First-principles data

1. Ge: germanium with 2 C and 1 P added, and 4 Ge removed, in charge state +1, structure 8bb10d: PBEsol energy from the start 0.04 eV
2. Ta2MoH2 (tantalum molybdenum hydride) (Imm2): DFT-r2SCAN volume 11.3 Å³/atom
3. In3GaP4 (indium gallium phosphide) (P-43m), gap: own, wavelength: 589: DFT-r2SCAN absorption coefficient at 589 nm 5.76 per μm, calculated Kane energy of the transition across the least direct gap 12.88 eV
4. Cs2AuP (Cmcm): r2SCAN+rVV10 density 6.08 g/cm³, energy above competing phases -47 meV/atom, cohesive energy 2.82 eV/atom